Simulation summary

Y5Pt2Ag in I4/mcm by r2SCAN meta-GGA -> volume of the conventional unit cell 810.9 Å³, number of atoms in the cell 32
Al1 Cu2 O4 Sc1 in C2/m by PET-OMat-S (machine-learned potential) -> unit-cell volume 186.2 Å³, number of atoms in the cell 16